compound & symmetry & theory & result \\
\hline
orthorhombic NaLiFeO3 & Fdd2, #43 & r²SCAN+U & unit cell volume (96 atoms) 939.8 Å³ \\
2H-TaS2 & P63/mmc & PBE+D3(BJ) & unit cell volume (6 atoms) 113.5 Å³ \\
rhombohedral SbAlPAs & R3m, #160 & GGA-PBE & unit cell volume (hexagonal axes) 340.2 Å³; number of formula units Z 3 \\
tetragonal ordered ZnGe0.5Si0.5As2 & I-42m, #121 & HSE & unit cell volume 354.8 Å³; number of atoms in the cell 16 \\
trigonal RbMgCrCl6 & P312, #149 & r²SCAN & unit cell volume (9 atoms) 253.3 Å³ \\
cubic Rb2AgSbCl6 & - & HSE & unit cell volume 1228 Å³; number of formula units Z 4; volume per atom 30.70 Å³ \\
tetragonal TaAg & P4/nmm, #129 & rev-vdW-DF2 & unit cell volume (Z = 2) 71.52 Å³ \\
monoclinic Na4GeO3 & Cc, #9 & SevenNet-0 (machine-learned potential) & unit cell volume (32 atoms) 499.6 Å³ \\
tetragonal ScPd5S & P4/mmm, #123 & HSE03+SOC & unit cell volume 109.4 Å³; number of formula units Z 1 \\
A15 Mo3Si & Pm-3n & MACE-MPA-0 (machine-learned potential) & unit cell volume (8 atoms) 119.5 Å³ \\
Zn3SeTe2 & P3m1 & OFR2 & unit cell volume (6 atoms) 155.5 Å³; volume per atom 25.92 Å³ \\
monoclinic ZrScFe7 & Cm, #8 & GGA-PBEsol & unit cell volume (Z = 2) 234.8 Å³ \\
NaGaSi2O6 & I41/a & r²SCAN & unit cell volume (160 atoms) 2187 Å³ \\
Tl2SnBr6 & I4/m & r²SCAN+rVV10 & unit cell volume (18 atoms) 563.2 Å³ \\
C15 LaPt2 & Fd-3m & r²SCAN & unit cell volume 478.8 Å³; number of formula units Z 8 \\
Sc2MoO6 & P212121 & r²SCAN & unit cell volume 420.8 Å³; number of atoms in the cell 36; volume per atom 11.69 Å³ \\